DFT results

YbPd3B (space group Pm-3m) by LDA+U -> cell volume (5 atoms) 74.09 Å³
CaLa2GeO6 (space group R-3) by MACE-MPA-0 (machine-learned potential) -> unit-cell volume (hexagonal axes) 404.3 Å³, number of atoms in the cell 30